Computed values

Calculations on NbZn<sub>3</sub>Al<sub>3</sub> [R-3m] with DFT (r2SCAN) yield a calculated E<sub>g</sub> of 0.00 eV. With DFT-LDA, we obtain for CuAu-ordered Al<sub>0.5</sub>Ga<sub>0.5</sub>N [P-4m2] a calculated E<sub>g</sub> of 3.02 eV. Calculations on GdScO3 [P63/mmc] with mTASK yield a calculated E<sub>g</sub> of 4.72 eV. With DFT (r2SCAN), we obtain for Li<sub>2</sub>IrTeSe<sub>5</sub> [P2<sub>1</sub>] a calculated E<sub>g</sub> of 0.46 eV.